Simulation summary

Task: estimate the PW91 result for HfTi3O8 (Cm).
Answer: unit cell volume 307.9 Å³ and number of atoms in the cell 24

Q: What does hybrid DFT (HSE06) give for monoclinic CsLi3Ta2Nb2S12 (C2/m, No. 12)?
A: The cell volume is 787.7 Å³ and the number of atoms in the cell is 40.